Compound & Space group & Theory & Remark & Result \\
\hline
IrCoGe$_2$Si$_2$ & C2/m & PET-OMat-S (machine-learned potential) & - & volume of the unit cell (Z = 2) 183.8 Å³; volume per atom 15.31 Å³ \\
C38H22 & P21/c & rVV10 & doubtful: the cell isn't fully relaxed & cell volume V (Z = 2) 1235 Å³ \\
Na2MoO4 & Fd-3m & GGA-PBEsol & - & volume of the conventional unit cell (Z = 8) 750.4 Å³; volume per atom 13.40 Å³ \\
Li$_2$NaHg & Fm$\bar{3}$m & PET-OMat-S (machine-learned potential) & - & unit-cell volume (16 atoms) 330.1 Å³ \\
SrAg$_2$Au & R3m & r²SCAN & - & unit cell volume (hexagonal axes) 295.3 Å³; number of atoms in the cell 12 \\
La$_{16}$ReO$_{16}$Se$_3$S$_8$ & Cm & r²SCAN & - & unit cell volume 1834 Å³; number of atoms in the cell 88; volume per atom 20.84 Å³ \\
orthorhombic Fr$_2$O$_4$PdPt & Amm2, orthorhombic & HISS & - & volume of the unit cell 404.5 Å³; number of atoms in the cell 16 \\
SrMgAg$_2$AlIn & C2/m & SOGGA & - & volume of the unit cell 547.2 Å³; number of atoms in the cell 24; volume per atom 22.80 Å³ \\
Zr$_2$NbWS$_8$ & Imm2 & HSE06+D3(BJ) & - & unit cell volume (Z = 2) 462.5 Å³ \\
strontium & R$\bar{3}$m & r²SCAN & - & unit-cell volume (hexagonal axes) 509.4 Å³; number of atoms in the cell 9 \\
cubic BaZrO3 & Pm-3m & vdW-DF2 & - & cell volume V (Z = 1) 79.00 Å³ \\
YCd$_2$ & Cmcm & vdW-DF3-opt2 & - & unit cell volume (Z = 4) 282.8 Å³ \\
Ba$_2$ZrSnO$_6$ & P4/mmm & r²SCAN & - & volume of the unit cell 145.0 Å³; number of atoms in the cell 10; volume per atom 14.50 Å³ \\
calcium magnesium disilicate diopside & - & AM05 & - & volume of the unit cell 445.6 Å³; number of formula units Z 4 \\
Pb$_6$YTe$_7$ & R$\bar{3}$ & r2SCAN+rVV10 & - & unit cell volume (hexagonal axes, 42 atoms) 1433 Å³ \\
cubic hafnium(IV) oxide & - & PET-OMat-S (machine-learned potential) & - & unit cell volume 130.4 Å³; number of formula units Z 4; volume per atom 10.87 Å³ \\
2H-molybdenum(IV) telluride & P6$_3$/mmc & DFT-LDA & - & unit cell volume 144.1 Å³; number of formula units Z 2; volume per atom 24.02 Å³ \\
Mg14ZnSb & Amm2 & r²SCAN & - & unit cell volume (Z = 2) 706.9 Å³; volume per atom 22.09 Å³ \\
CaRhB & P63/mmc & r²SCAN & - & unit cell volume (6 atoms) 99.48 Å³ \\
V$_2$WOs & Fm$\bar{3}$m & r²SCAN & - & unit cell volume (16 atoms) 222.7 Å³ \\
Ni$_4$PtGe$_3$ & Pm & PET-OMat-S (machine-learned potential) & - & cell volume (8 atoms) 106.3 Å³ \\
YLuAu6 & Pmm2 & HSE & - & cell volume (8 atoms) 156.3 Å³ \\
Y$_2$Re$_2$CSi$_2$ & C2/m & MACE-MPA-0 (machine-learned potential) & - & volume of the conventional unit cell 238.7 Å³; number of atoms in the cell 14 \\
NaSr$_2$LaTe$_4$ & P2/m & r²SCAN & - & volume of the unit cell (Z = 1) 289.0 Å³; volume per atom 36.12 Å³ \\